Computed values

PdCo₂Sb₂ (space group No. 71); r2SCAN; magnetic moment 2.92 μB/formula unit